Crystal & Symmetry & Method & Remark & Result \\
\hline
AuSn (10-11) [P6$_{3}$/mmc]/NbP (001) [I4$_{1}$md] & - & r2SCAN+rVV10 & - & shortest interatomic distance across the interface 2.83 Å \\
amorphous Al31Ti24B23Si22 oxide & - & r2SCAN+rVV10 & a learned potential made the glass & volumetric mass density 2.708 g/cc; Young's modulus E 76.998 GPa; average cation CN 4.100; bond length (mean) 1.704 Å; formation energy -2.994 eV per atom \\
PbGe$_{7}$ & I-42m & PBEsol & - & minimum optical phonon frequency ω$_{min}$ at the Γ point (imaginary modes negative) 51.14 1/cm \\
SrMgPt$_{2}$Ga$_{4}$ & Amm2 & r2SCAN & - & bulk modulus 78 GPa \\